Computed values

| Compound | Symmetry | Theory | Result |
|---|---|---|---|
| O8 Re2 Sn1 | P-3m1 | r²SCAN | unit cell volume 186.4 Å³; number of formula units Z 1 |
| Pd2 Si2 Sr1 | I4/mmm | r²SCAN | cell volume V (Z = 2) 185.2 Å³ |